Simulation summary

formula & symmetry & functional & remark & result & observed \\
\hline
NbNi2 & Fd-3m & PBEsol+DMFT & - & Sommerfeld coefficient γ 17.091 mJ/(mol K²) & - \\
Sc2NiIr & Fm-3m & r2SCAN & - & convex hull distance ΔE_hull 0.0 meV per atom; crystal binding energy relative to isolated atoms 5.78 eV atom⁻¹; Fermi-level density of states 0.54 per eV per atom; γ_band 5.12 mJ/(mol K²); ρ 8.75 g cm⁻³; E_form (SOC) -0.816 eV atom⁻¹ & - \\
monoclinic SnTaO3 & #5 & r2SCAN & - & Cv(50 K) 25.5 J/(mol K); Cv(100 K) 49.5 J/(mol K); Cv(200 K) 80.0 J/(mol K); Cv(298 K) 97.5 J/(mol K); Cv(600 K) 116.0 J/(mol K); Cv(1000 K) 121.5 J/(mol K) & - \\
Hf3ZrCo8 & R3m & r2SCAN & - & convex hull distance ΔE_hull 32 meV per atom; crystal binding energy relative to isolated atoms 5.48 eV atom⁻¹; Fermi-level density of states 0.46 per eV per atom; γ_band 13.1 mJ/(mol K²); ρ 11.08 g cm⁻³; E_form (SOC) -0.264 eV atom⁻¹ & - \\
orthorhombic Ru5Rh & #38 & r2SCAN & - & convex hull distance ΔE_hull 0.0 meV per atom; crystal binding energy relative to isolated atoms 6.16 eV atom⁻¹; Fermi-level density of states 0.76 per eV per atom; γ_band 10.68 mJ/(mol K²); ρ 12.45 g cm⁻³ & - \\
monoclinic Na4InNp3N8 & #12 & r2SCAN & - & crystal binding energy relative to isolated atoms 4.49 eV atom⁻¹; Fermi-level density of states 0.06 per eV per atom; γ_band 2.1 mJ/(mol K²); ρ 7.50 g cm⁻³; E_form (SOC) -0.894 eV atom⁻¹ & - \\
a-As14Sb16Se70 & - & r2SCAN+rVV10 & a learned potential made the glass & vibrational entropy at 300 K 5.29 k_B per atom; phonon zero-point energy 23.7 meV per atom & - \\
monoclinic Gd2RuO5 & #12 & PET-OMat, harmonic, at constant volume, on a structure that the potential relaxed and DFT didn't & - & MLIP harmonic CV(298 K) 163.2 J/(mol K) & - \\
tetragonal V5Ru4Pt & #123 & PBEsol+DMFT & - & Sommerfeld coefficient γ 72.08 mJ/(mol K²) & - \\
rhombohedral Ag3Sc3AlSe8 & #166 & r2SCAN & - & convex hull distance ΔE_hull 86 meV per atom; crystal binding energy relative to isolated atoms 4.09 eV atom⁻¹; Fermi-level density of states 0.28 per eV per atom; γ_band 10.1 mJ/(mol K²); ρ 5.46 g cm⁻³ & - \\
SrRuRhSb2 & I-4m2 & r2SCAN & - & convex hull distance ΔE_hull 57 meV per atom; crystal binding energy relative to isolated atoms 4.35 eV atom⁻¹; Fermi-level density of states 0.44 per eV per atom; γ_band 5.20 mJ/(mol K²); ρ 7.81 g cm⁻³; E_form (SOC) -0.621 eV atom⁻¹ & - \\
NaLiAl2Te4 & I-4 & r2SCAN+rVV10 & - & Cv(50 K) 76.0 J/(mol K); Cv(100 K) 125.6 J/(mol K); Cv(200 K) 171.2 J/(mol K); Cv(298 K) 185.6 J/(mol K); Cv(600 K) 196.0 J/(mol K); Cv(1000 K) 198.4 J/(mol K) & - \\
monoclinic Y2IrO5 & #12 & PET-OMat, harmonic, at constant volume, on a structure that the potential relaxed and DFT didn't & - & MLIP harmonic CV(298 K) 158.4 J/(mol K) & - \\
W3Ta & Pm-3n & PET-OMAD-S (machine-learned potential) & - & lowest zone-center optical phonon frequency (negative if imaginary) 97.39 cm-1; isotropically averaged linear thermal expansion coefficient (TEC) at 300 K 4.967 ppm/°C; overall Grueneisen parameter (T = 300 K) 1.649; Cp(300 K) 96.20 J/(mol K); absolute entropy at 298.15 K 141.52 J/(mol K) & - \\
rhombohedral Tl2CdRuO6 & #146 & r2SCAN & - & convex hull distance ΔE_hull 46 meV per atom; crystal binding energy relative to isolated atoms 3.84 eV atom⁻¹; Fermi-level density of states 0.09 per eV per atom; γ_band 2.1 mJ/(mol K²); ρ 9.10 g cm⁻³; E_form (SOC) -0.957 eV atom⁻¹ & - \\
monoclinic YNiAu & #12 & r2SCAN & - & convex hull distance ΔE_hull 65 meV per atom; crystal binding energy relative to isolated atoms 4.68 eV atom⁻¹; Fermi-level density of states 0.68 per eV per atom; γ_band 4.83 mJ/(mol K²); ρ 10.2 g cm⁻³; E_form (SOC) -0.635 eV atom⁻¹ & - \\
tetragonal La8GeAs5 & #82 & ab initio molecular dynamics (r2SCAN+rVV10, at a learned potential's melting point) & - & latent heat of melting from ab initio MD 396 kJ/mol; volume change on melting 7.9 %; AIMD crystal volume at the calculated melting temperature 30.27 Å^3/atom; DFT-MD liquid density ρL at the computed Tm 5.66 g cm⁻³; liquid-phase diffusion constant ⟨D⟩ averaged over all atoms at the computed melting point, from DFT-MD 1.4 10⁻⁵ cm²/s; N(EF) of the liquid at the calculated Tm (AIMD) 0.78 per eV and atom & - \\
rhombohedral V3Mo3Sn2 & #155 & r2SCAN & - & convex hull distance ΔE_hull 15 meV per atom; crystal binding energy relative to isolated atoms 4.79 eV atom⁻¹; Fermi-level density of states 0.45 per eV per atom; γ_band 8.56 mJ/(mol K²); ρ 8.97 g cm⁻³; E_form (SOC) -0.106 eV atom⁻¹ & - \\
tetragonal TaNb2Cd2 & #139 & PBEsol+DMFT & - & Sommerfeld coefficient γ 6.535 mJ/(mol K²) & - \\
ZrPd2Ag & Pmmn & r2SCAN & - & convex hull distance ΔE_hull 42 meV per atom; crystal binding energy relative to isolated atoms 4.76 eV atom⁻¹; Fermi-level density of states 0.42 per eV per atom; γ_band 3.96 mJ/(mol K²); ρ 10.2 g cm⁻³ & - \\
Au5Bi4 & I4/mmm & r2SCAN & - & convex hull distance ΔE_hull 108 meV per atom; crystal binding energy relative to isolated atoms 2.82 eV atom⁻¹; Fermi-level density of states 0.32 per eV per atom; γ_band 6.75 mJ/(mol K²); ρ 14.24 g cm⁻³; E_form (SOC) 0.158 eV atom⁻¹ & - \\
tetragonal AgGaSe2 (silver gallium selenide) & #84 & r2SCAN & - & absolute entropy at 298.15 K 170.92 J/(mol K) & AgGaSe2 (I-42d): standard entropy = 159.6 J/(mol K) (298 K, EMF) \\
monoclinic AgBiO3 (silver bismuthate) & #12 & r2SCAN & - & convex hull distance ΔE_hull 60 meV per atom; crystal binding energy relative to isolated atoms 3.40 eV atom⁻¹; Fermi-level density of states 0.08 per eV per atom; γ_band 0.90 mJ/(mol K²); ρ 7.92 g cm⁻³; E_form (SOC) -0.570 eV atom⁻¹ & AgBiO3 (ilmenite-type, R-3): density = 8.18 g/cm³ (296 K, from unit cell, neutron powder diffraction) \\
CsRb3KHg & P21/m & r2SCAN & - & convex hull distance ΔE_hull 26 meV per atom; crystal binding energy relative to isolated atoms 0.77 eV atom⁻¹; Fermi-level density of states 0.60 per eV per atom; γ_band 8.52 mJ/(mol K²); ρ 2.31 g cm⁻³; E_form (SOC) -0.074 eV atom⁻¹ & - \\
tetragonal CaFeRuB2 & #119 & r2SCAN & - & convex hull distance ΔE_hull 58 meV per atom; crystal binding energy relative to isolated atoms 5.39 eV atom⁻¹; Fermi-level density of states 0.21 per eV per atom; γ_band 2.45 mJ/(mol K²); ρ 5.05 g cm⁻³ & - \\
CoNi & Pmma & PBEsol+DMFT & - & Sommerfeld coefficient γ 47.16 mJ/(mol K²) & - \\
hexagonal UNiZn & #189 & r2SCAN & - & convex hull distance ΔE_hull 46 meV per atom; crystal binding energy relative to isolated atoms 4.06 eV atom⁻¹; Fermi-level density of states 0.63 per eV per atom; γ_band 4.44 mJ/(mol K²); ρ 11.86 g cm⁻³; E_form (SOC) -0.230 eV atom⁻¹ & - \\
orthorhombic Cs2Sn2O3 & #62 & r2SCAN+rVV10 & - & Cv(50 K) 68.6 J/(mol K); Cv(100 K) 103.6 J/(mol K); Cv(200 K) 137.2 J/(mol K); Cv(298 K) 153.3 J/(mol K); Cv(600 K) 168.0 J/(mol K); Cv(1000 K) 172.2 J/(mol K) & - \\
Ru3Au5 & Pmmn & PET-MAD, harmonic, at constant volume, on a structure that the potential relaxed and DFT didn't & - & MLIP harmonic CV(298 K) 192.8 J/(mol K) & - \\
tetragonal MnCo3Ni4Al8 & #139 & PBEsol+DMFT & - & Sommerfeld coefficient γ 26.40 mJ/(mol K²) & - \\
TaVGe & P4/nmm & PBEsol+DMFT & - & Sommerfeld coefficient γ 4.404 mJ/(mol K²) & - \\
orthorhombic YIrAl4 & #63 & r2SCAN & - & convex hull distance ΔE_hull 102 meV per atom; crystal binding energy relative to isolated atoms 5.00 eV atom⁻¹; Fermi-level density of states 0.29 per eV per atom; γ_band 4.02 mJ/(mol K²); ρ 5.91 g cm⁻³; E_form (SOC) -0.728 eV atom⁻¹ & - \\